{"compound": "Y3Au3Bi4", "space_group": "I-43d", "method": "r2SCAN+rVV10", "modulus of elasticity in shear [GPa]": 39.0, "modulus of elasticity in tension [GPa]": 101, "Poisson ratio": 0.29, "crystal density [g/cm^3]": 11, "bulk modulus B [GPa]": 80.7, "Ranganathan–Ostoja-Starzewski anisotropy index": 0.00}
{"compound": "Cu4IrHf", "space_group": "F-43m, cubic", "system": "Co_Ir defect, site fraction 1/4", "method": "SOGGA", "substitution energy [eV]": 1.3}
{"compound": "CrMnLiF6", "space_group": "P-31c, trigonal", "method": "r2SCAN+U", "EFG tensor eigenvalue Vzz for Li [×10²¹ V/m²]": 0.034, "electric field gradient asymmetry η at the lithium nucleus": 0.00, "unsigned quadrupole coupling constant (QCC) of Li [MHz]": 0.033, "Li NQR frequency ν_NQR (highest line) [MHz]": 0.016, "EFG tensor eigenvalue Vzz for Mn [×10²¹ V/m²]": 3.08, "electric field gradient asymmetry η at the manganese nucleus": 0.00}
{"compound": "YKO2", "space_group": "R-3m, rhombohedral", "method": "r2SCAN", "average on-site IFC (K) [N/m]": 53, "average on-site IFC (Y) [N/m]": 236, "average on-site IFC (O) [N/m]": 129}